Calculated properties

Compound  Space group  Theory  Result
cubic germanium monotelluride  Fm-3m, cubic  GGA-PBEsol  conventional cell volume 204.6 Å³; number of formula units Z 4
Cu4Ni2InSn  Imma, orthorhombic  r²SCAN  volume of the unit cell 429.8 Å³; number of atoms in the cell 32; volume per atom 13.43 Å³